| formula | symmetry | theory | remark | result |
|---|---|---|---|---|
| CdDyCsSe<sub>3</sub> | Cmcm | HSEsol | - | heat of formation -1.56 eV/atom |
| InPtCa<sub>2</sub> | Amm2 | r2SCAN | - | wavelength at the reflectance minimum 610 nm; reflectance R(λ<sub>dip</sub>) 44 % |
| Ga<sub>3</sub>Nb<sub>4</sub>Hf<sub>2</sub>C<sub>3</sub> | C2/c | r2SCAN | - | g(E<sub>F</sub>) 0.29 per eV per atom |
| Ta<sub>2</sub>ON<sub>2</sub> | Cmcm | r2SCAN | - | V/N 11.7 Å^3/atom |
| In<sub>2</sub>Ag<sub>2</sub>GeSe<sub>6</sub> | Cc | r²SCAN + spin-orbit coupling | The undoped crystal's own electrons and holes change the coefficient by 10 μV/K or more up to 10¹⁹ per cm³ at 900 K, and the second set's often at heavier doping and lower temperature too. Those values, of which some even have their sign reversed, hang on the gap, and on giving electrons and holes the same relaxation time. r2SCAN usually makes a gap too narrow. HSE06 gives these bands a gap of 1.34 eV | n<sub>i</sub> at 600 K 1.4e+16 per cm³; n<sub>i</sub> at 900 K 4.2e+17 per cm³ |
| Ga<sub>3</sub>Ca<sub>4</sub>Ge | Pmm2 | r2SCAN | - | Ga 4s PDOS per atom integrated over occupied states 1.4; band center ε_4s − E<sub>F</sub> of occupied Ga states -5.94 eV; Ga 4p PDOS per atom integrated over occupied states 2.9; band center ε_4p − E<sub>F</sub> of occupied Ga states -1.68 eV; Ge 4s PDOS per atom integrated over occupied states 1.5; band center ε_4s − E<sub>F</sub> of occupied Ge states -8.16 eV |
| ZnGaCr4Se8 | F-43m | r2SCAN | - | compression modulus 69 GPa |
| Cs<sub>5</sub>FrH<sub>2</sub>F<sub>4</sub> | C2/m | PBEsol | - | m<sub>e</sub>* 0.45 m0 |